orthorhombic VInO4
functional: BSE on r2SCAN
O K-edge linear dichroism: 3.25 Mb
E_CBM − E_peak for the first O K-edge XANES peak (BSE): 2.7 eV